We ran r²SCAN on the (100) surface plane of delta′-Ti2N [I41/amd] (slab: large) and found that its carbon adsorption energy calculated with the r²SCAN functional is -0.97 eV.